With r2SCAN+rVV10, we obtain for half-Heusler ThNiSn(100)/tetragonal BPO4(100) an interfacial work of separation of 0.77 J/m², a minimum interfacial distance of 2.09 Å and a potential step due to the interface dipole of -1.11 eV. With hybrid DFT (HSE06), we obtain for orthorhombic Ge3MnO8 in Cmmm, orthorhombic a calculated minimum direct energy gap of 3.27 eV and a calculated E_gap with SO coupling of 3.09 eV. Calculations on a TiSi2(010) [Cmcm] contact to hexagonal GaN(10-10) with r2SCAN+rVV10 with HSE06 band edges (remark: this method failed a lab check: a barrier's change between two metals on one substrate) yield an n-type Schottky barrier height of 1.18 eV and a p-type Schottky barrier height of 2.02 eV. Calculations on monoclinic HfPbRb2Se4 in P2/m, monoclinic (at the lattice parameters of K2PbHfSe4) with DFT (PBEsol) yield a B0 of 48 GPa. Calculations on monoclinic Al2CaMg3 in C2/m, monoclinic with DFT (r2SCAN) yield a plasma energy of 4.13 eV, a r.m.s. Fermi speed of 6.24 ×10⁵ m/s, a ρ0λ product of 19.2 ×10⁻¹⁶ Ω m², a lowest free-carrier plasma energy of 3.17 eV, a plasma frequency along the direction where it is highest of 4.54 eV and a ρλ product along the best axis of 15.9 ×10⁻¹⁶ Ω m². Calculations on orthorhombic Ni3PdV2 in Pmm2, orthorhombic with DFT (r2SCAN) yield a plasma energy of 4.73 eV, a r.m.s. Fermi speed of 3.51 ×10⁵ m/s, a ρ0λ product of 8.11 ×10⁻¹⁶ Ω m², a lowest free-carrier plasma energy of 2.42 eV, a plasma frequency along the direction where it is highest of 6.05 eV and a ρλ product along the best axis of 5.14 ×10⁻¹⁶ Ω m². With DFT (r2SCAN), we obtain for orthorhombic B4Ni2Sc in Immm, orthorhombic a B0 of 222 GPa. Calculations on monoclinic Al11PdSr in C2/m, monoclinic with DFT (r2SCAN) yield an optical reflectivity R at 450 nm of 78 %, an optical reflectivity R at 550 nm of 77 %, an optical reflectivity R at 633 nm of 77 % and an optical reflectivity R at 650 nm of 78 %.